Computed values

La$_2$Ir$_2$Te in P6$_3$/mmc, No. 194 / r2SCAN+rVV10 / L* 74 / CIELAB a* (+ red, − green) 3 / CIELAB b* (+ yellow, − blue) -3 / metric chroma C*$_{ab}$ 5
HfGeO$_4$ (112) [I4$_1$/a] covered by Ag$_2$GeS$_3$ (100) [Cmc2$_1$] / r2SCAN+rVV10 / work per unit area to separate the interface into two free surfaces 0.48 J m⁻² / smallest cross-interface atomic separation 2.26 Å / dipole-induced potential shift at the interface -0.60 eV
CdIn$_2$GeP$_4$ in I$\bar{4}$2m, No. 121 / HSE06 / calculated VBM–CBM gap 1.6 eV
YSc$_2$Zn$_6$ in P6/mmm, No. 191 / r²SCAN / hyperbolic bandwidth 0.00 eV / average interband contribution to Im(ε) in the 800–2500 nm range 25